Simulation summary

Hg2Mn6S7Se (P3m1) by DFT-PBEsol (remark: not the ground state) -> unit cell volume 362.2 Å³, number of formula units Z 1
Co2CuGe2 (Pnma) by DFT (r2SCAN) -> conventional cell volume (Z = 4) 256.2 Å³
Y3PbC (Pm-3m) by rev-vdW-DF2 -> unit cell volume (5 atoms) 117.8 Å³, volume per atom 23.55 Å³
Zr6CSb (R-3) by AM05 -> cell volume (hexagonal axes) 485.7 Å³, number of atoms in the cell 24, volume per atom 20.24 Å³
Al2La6NO (Fm-3m) by PET-OMAD-S (machine-learned potential) -> unit-cell volume (40 atoms) 1022 Å³
ordered GeS0.5Se0.5 (Pmn21) by DFT (LDA) -> unit cell volume (8 atoms) 164.8 Å³
BiCaO2Br (I4mm) by DFT (r2SCAN) -> cell volume 197.8 Å³, number of formula units Z 2
PmI3 (P63/mmc) by r2SCAN+D4 -> conventional cell volume (Z = 2) 412.7 Å³
ordered In0.25Ga0.75N (P63mc) by GFN1-xTB (tight binding) -> unit-cell volume (16 atoms) 221.7 Å³
Sn3Te2Se (R32) by DFT (r2SCAN) -> conventional cell volume (hexagonal axes) 551.4 Å³, number of formula units Z 3
TiAg2Br6 (P-31m) by r2SCAN+rVV10 -> cell volume V (Z = 1) 234.9 Å³
TiMgO3 (C2/m) by DFT-PBEsol -> cell volume (20 atoms) 229.4 Å³
VPF (Cmmm) by DFT-PBEsol (remark: not the ground state) -> volume of the unit cell (12 atoms) 169.7 Å³
Cu5Ag (P2/m) by DFT-PBEsol -> volume of the unit cell (Z = 1) 73.76 Å³, volume per atom 12.29 Å³
HgCu2Rb4O4 (C2/m) by r2SCAN+U -> unit cell volume 1001 Å³, number of formula units Z 4
GaRuMn2 (P4/mmm) by MACE-MPA-0 (machine-learned potential) (remark: doubtful: it relaxed to a cell whose proportions differ from the given one's by over 8%) -> cell volume (4 atoms) 54.68 Å³
VK2CsF7 (P4/mbm) by PBE+U -> unit-cell volume 400.6 Å³, number of formula units Z 2
Hf5Sb4 (I4/m) by DFT (r2SCAN) -> unit cell volume 452.9 Å³, number of formula units Z 2
monoclinic benzene (C6H6) (P21/c) by rVV10 (remark: doubtful: two programs disagree under rVV10) -> unit cell volume (Z = 2) 220.5 Å³
MoHfS4 (Cm) by r2SCAN+D3(BJ) -> unit-cell volume 236.3 Å³, number of atoms in the cell 12, volume per atom 19.69 Å³
InAuGeS4 (I-4) by GAM -> unit cell volume (Z = 2) 364.2 Å³, volume per atom 26.02 Å³
ordered BaGe0.5Si0.5 (Amm2) by DFT-PBEsol -> conventional cell volume 248.9 Å³, number of atoms in the cell 8
SnGa4Se8 (R3m) by HSEsol -> unit cell volume (hexagonal axes) 893.9 Å³, number of formula units Z 3, volume per atom 22.92 Å³
Al2NiPt2Ru3 (P4/mmm) by DFT-PBEsol -> cell volume V (8 atoms) 106.6 Å³, volume per atom 13.33 Å³